DFT results

compound & space group & theory & remark & result \\
\hline
Mn2CuBa2F14 & C2/c, #15 & r²SCAN+U & - & unit cell volume (76 atoms) 1084 Å³; volume per atom 14.26 Å³ \\
K5NaCe2(SO4)6 & C2/m & r²SCAN+U & - & cell volume V 1088 Å³; number of atoms in the cell 76 \\
HfZr3Zn8 & P3m1 & r2SCAN meta-GGA & - & cell volume V (12 atoms) 197.5 Å³ \\
KHI2 & I4/mcm & r²SCAN-L & - & cell volume V 547.9 Å³; number of formula units Z 4 \\
SnHfS2Se2 & Cm, #8 & MACE-MPA-0 (machine-learned potential) & - & cell volume V (24 atoms) 618.6 Å³ \\
AlHg2AgSe4 & I-4, #82 & r²SCAN+rVV10 & - & volume of the conventional unit cell (Z = 2) 424.8 Å³; volume per atom 26.55 Å³ \\
SnTaF6 & Fm-3m & PET-OMat-S (machine-learned potential) & - & unit cell volume 698.9 Å³; number of formula units Z 4 \\
MoNaO3 & R-3c, #167 & DFT-LDA & - & unit-cell volume (hexagonal axes, 30 atoms) 335.4 Å³ \\
HgBaSi & P63/mmc, #194 & r²SCAN+rVV10 & - & unit cell volume 173.0 Å³; number of formula units Z 2; volume per atom 28.84 Å³ \\
NiCoRu2 & P3m1, #156 & MACE-MPA-0 (machine-learned potential) & - & conventional cell volume 50.54 Å³; number of atoms in the cell 4 \\
CuSn3O4 & P4mm, #99 & PBE+D3(BJ) & - & cell volume 135.7 Å³; number of formula units Z 1 \\
cubic perovskite TiLaO3 & - & r²SCAN+U & - & volume of the conventional unit cell (5 atoms) 61.45 Å³ \\
RhSr2C2 & P-3m1, #164 & r2SCAN meta-GGA & - & conventional cell volume 104.8 Å³; number of atoms in the cell 5 \\
antifluorite Li2Te & Fm-3m, #225 & r²SCAN+rVV10 & - & unit cell volume (Z = 4) 272.2 Å³ \\
Mn2SrSi2 & I4/mmm, #139 & r2SCAN meta-GGA & - & unit cell volume (10 atoms) 190.3 Å³ \\
InSb & R-3m, #166 & HSE06 hybrid DFT & - & conventional cell volume (hexagonal axes, Z = 3) 167.6 Å³ \\
ZrHSeBr & R3m, #160 & r²SCAN+rVV10 & - & unit-cell volume (hexagonal axes, 12 atoms) 229.0 Å³ \\
CrTiP8 & C2, #5 & DFT (PBEsol) & - & unit cell volume 310.9 Å³; number of atoms in the cell 20 \\
hexagonal TiB2 & - & r2SCAN meta-GGA & - & unit-cell volume (3 atoms) 25.62 Å³; volume per atom 8.540 Å³ \\
Hg3MgSeTe3 & P1, #1 & DFT (PBEsol) & doubtful: it relaxed to a cell whose proportions differ from the given one's by over 8% & unit cell volume (8 atoms) 262.8 Å³ \\
Pb2SeTe & I41/amd, #141 & DFT (PBEsol) & - & conventional cell volume 496.2 Å³; number of atoms in the cell 16 \\
D0a Ni3Nb & - & DFT (PBEsol) & - & cell volume (Z = 2) 95.20 Å³; volume per atom 11.90 Å³ \\
CsHoMnCl6 & P312 & r²SCAN+U+rVV10 & - & unit cell volume (9 atoms) 297.7 Å³ \\
SnCaN2 & R-3m, #166 & r2SCAN meta-GGA & - & volume of the conventional unit cell (hexagonal axes) 157.6 Å³; number of atoms in the cell 12 \\